Computed values

| crystal | space group | theory | result |
|---|---|---|---|
| InGaSe2 | R3m, no. 160 | BLYP+D3(BJ) | cell volume V (hexagonal axes) 324.7 Å³; number of atoms in the cell 12; volume per atom 27.06 Å³ |
| HfZrSi2O8 | C222, no. 21 | GGA-PBE | cell volume V 278.3 Å³; number of formula units Z 2 |
| alpha-NaCoO2 | - | r2SCAN meta-GGA | cell volume V (hexagonal axes, 12 atoms) 111.3 Å³ |
| WMoS3Te | Pm | PET-OMat-S+D3(BJ) (machine-learned potential) | cell volume V (12 atoms) 233.4 Å³ |
| Ba6SiGeO2 | I-42m | r2SCAN meta-GGA | cell volume V (20 atoms) 616.8 Å³; volume per atom 30.84 Å³ |
| Mn2NbGa | P4/mmm, no. 123 | r2SCAN meta-GGA | cell volume V (4 atoms) 60.76 Å³ |
| Sr3Cu4 | Cmcm, no. 63 | r2SCAN meta-GGA | cell volume V 677.9 Å³; number of atoms in the cell 28; volume per atom 24.21 Å³ |
| Ca3SiTe | P-6m2 | r2SCAN+SOC | cell volume V 151.4 Å³; number of formula units Z 1; volume per atom 30.27 Å³ |
| SnCSi | P3m1, no. 156 | GGA-PBE | cell volume V 107.0 Å³; number of formula units Z 2 |
| Mo8Cr | I4/mmm, no. 139 | r2SCAN meta-GGA | cell volume V 275.0 Å³; number of atoms in the cell 18; volume per atom 15.28 Å³ |
| Al4PN3 | P-43m, no. 215 | GGA-PBEsol | cell volume V 101.0 Å³; number of formula units Z 1 |
| BaMg3 | P63/mmc | r2SCAN meta-GGA | cell volume V (8 atoms) 273.6 Å³ |
| NaYSeTe | R3m | r2SCAN meta-GGA | cell volume V (hexagonal axes) 341.8 Å³; number of atoms in the cell 12 |
| Ba8Ti3Ta4O24 | P-3m1, no. 164 | r2SCAN meta-GGA | cell volume V 535.9 Å³; number of atoms in the cell 39 |
| CdPbSnS3 | Pmn2_1, no. 31 | HSE06 hybrid DFT | cell volume V 290.9 Å³; number of atoms in the cell 12 |
| Rb2ICl | Amm2, no. 38 | GGA-PBEsol | cell volume V 996.4 Å³; number of formula units Z 6; volume per atom 41.52 Å³ |
| MnFeNi2 | Pmmm | GGA-PBEsol | cell volume V 43.32 Å³; number of formula units Z 1 |
| Sr3Er2Ru12O36 | P-3m1 | r2SCAN meta-GGA | cell volume V 697.5 Å³; number of atoms in the cell 53; volume per atom 13.16 Å³ |
| Li4MoO5 | P-1 | r2SCAN meta-GGA | cell volume V 175.8 Å³; number of formula units Z 2 |
| PdTiF6 | R-3, no. 148 | GGA-PBE | cell volume V (hexagonal axes, Z = 3) 364.3 Å³ |
| Hf3SnO8 | P-4m2 | PET-OMat-S (machine-learned potential) | cell volume V (12 atoms) 137.5 Å³ |
| TmCuPb | P63mc | GGA-PBEsol | cell volume V (6 atoms) 126.2 Å³; volume per atom 21.03 Å³ |
| In3GaAs2P2 | Pmm2, no. 25 | r2SCAN meta-GGA | cell volume V (8 atoms) 204.9 Å³; volume per atom 25.61 Å³ |
| Ba3MgTa2Se9 | P-3m1 | GGA-PBEsol | cell volume V (Z = 1) 395.7 Å³; volume per atom 26.38 Å³ |